r2SCAN+rVV10 gives cubic BeTe (110) on an orthorhombic SrHfO3 (001) substrate a work of separation of 1.70 J/m², a shortest distance across of 1.49 Å and an interface dipole of 1.66 eV. r2SCAN+rVV10 gives cubic Mo3Ga (111) on an InSe (0001) (P-6m2) substrate (remark: this method failed a lab check: work of separation) a work of separation of 1.81 J/m².